According to HSE06, L10 CuAu (-2.4% [001] uniaxial strain) (remark: doubtful) has an average Fermi velocity of 11.92 10⁵ m/s.
At the r2SCAN level, Ba3Ca in Pmm2 (remark: doubtful) shows an average Fermi velocity of 1.907 10⁵ m/s.
At the r²SCAN+D3(BJ)-ATM level, TlVF2 in R-3m, no. 166 (remark: doubtful) shows an average Fermi velocity of 9.531 10⁵ m/s.
According to vdW-DF3-opt2, SnBi3 in Pmm2 (remark: doubtful) has an average Fermi velocity of 6.011 10⁵ m/s.
According to LDA, Si in Pm-3m (remark: doubtful) has an average Fermi velocity of 13.02 10⁵ m/s.
At the SOGGA level, Ir2ZrCa in P4/mmm, no. 123 (biaxially strained by -3% in the (001) plane) (remark: doubtful) shows an average Fermi velocity of 7.138 10⁵ m/s.
At the TM level, InPd in P6_3/mmc, no. 194 (remark: doubtful) shows an average Fermi velocity of 8.705 10⁵ m/s.
At the PBEsol level, L10 FeNi (-1.5% [100] uniaxial strain) (remark: doubtful) shows an average Fermi velocity of 4.518 10⁵ m/s.